Simulation summary

Au4In7Pd in P-43m / PBEsol / lowest Γ-point phonon frequency excluding acoustic modes (imaginary reported as negative): 14.37 cm⁻¹
ZrSn$_2$S$_5$Se in No. 156, +1.6% biaxial (0001) strain at constant perpendicular cell length / r2SCAN+D3(BJ) / lowest Γ-point phonon frequency excluding acoustic modes (imaginary reported as negative): 20.15 cm⁻¹
ordered Al$_{0.25}$Ga$_{0.75}$S in No. 5 / r2SCAN / lowest Γ-point phonon frequency excluding acoustic modes (imaginary reported as negative): -122.9 cm⁻¹ / mean high-frequency relative permittivity: 7.210 / polarization-averaged long-wavelength refractive index: 2.685
AgZnCl3 in Cmc21 / rVV10 / lowest Γ-point phonon frequency excluding acoustic modes (imaginary reported as negative): 19.11 cm⁻¹